LiPb3 (Pm-3m) by anisotropic Eliashberg theory in PBEsol → superconducting temperature by anisotropic Eliashberg theory 4.8 K
LiPtGa2 (Fm-3m) by anisotropic Eliashberg theory in PBEsol → superconducting temperature by anisotropic Eliashberg theory 0.4 K
Zr2CO (R-3m) by anisotropic Eliashberg theory in PBEsol → superconducting temperature by anisotropic Eliashberg theory 1.6 K
orthorhombic LaAl (Cmcm) by anisotropic Eliashberg theory in PBEsol → superconducting temperature by anisotropic Eliashberg theory 0.0 K
Ti$_{2}$AuC MAX phase by anisotropic Eliashberg theory in PBEsol → superconducting temperature by anisotropic Eliashberg theory 1.8 K
hexagonal Ti$_{3}$Re$_{3}$BeSi$_{2}$ (P$\bar{6}$2m) by anisotropic Eliashberg theory in PBEsol → superconducting temperature by anisotropic Eliashberg theory 1.9 K
cubic AcPdH$_{3}$ (Pm$\bar{3}$m) by anisotropic Eliashberg theory in PBEsol → superconducting temperature by anisotropic Eliashberg theory 0.5 K